DFT results

| Compound | Symmetry | System | Functional | Formation energy [eV per atom] |
|---|---|---|---|---|
| Cs2Fe2O3Se | No. 30 | - | r²SCAN | -1.58 |
| Ba3Ti3O6(BO3)2 | No. 157 | no spin | r²SCAN | -3.22 |